| Crystal | Space group | Case | Functional | Directional harmonic mean hole mass ⟨1/m_h*⟩⁻¹ [m_e] | Strain-induced change in total energy [meV/atom] | Tension-positive uniaxial stress [GPa] |
|---|---|---|---|---|---|---|
| Cs2CaZn2S4 | C2/m | +2% uniaxial strain along [010] | DFT-PBEsol | 0.829 | 1.852 | 1.144 |